First-principles data

r2SCAN meta-GGA gives GaBaGeH [P3m1, No. 156] a strongest infrared line of 863 cm-1, a strongest infrared line's intensity of 4252 km/mol, a total infrared intensity of 8306 km/mol and a highest polar longitudinal frequency of 1286 cm-1. r²SCAN+rVV10 and r²SCAN gives SmTlSe2 [R-3m, No. 166] a strongest infrared line of 124 cm-1, a strongest infrared line's intensity of 705 km/mol, a total infrared intensity of 1042 km/mol and a highest polar longitudinal frequency of 197 cm-1. r²SCAN+rVV10 and r²SCAN predicts that Sn2Bi2Se5 [P-3m1, No. 164] has a strongest infrared line of 49 cm-1, a strongest infrared line's intensity of 4521 km/mol, a total infrared intensity of 5979 km/mol and a highest polar longitudinal frequency of 174 cm-1. r2SCAN meta-GGA gives witherite (barium carbonate) a strongest infrared line of 1430 cm-1, a strongest infrared line's intensity of 1250 km/mol, a total infrared intensity of 3126 km/mol and a highest polar longitudinal frequency of 1532 cm-1.